Simulation summary

Calculations on ZnNiAs₂O₇ in #14 with r2SCAN+U yield a volume of the unit cell (44 atoms) of 532.0 Å³.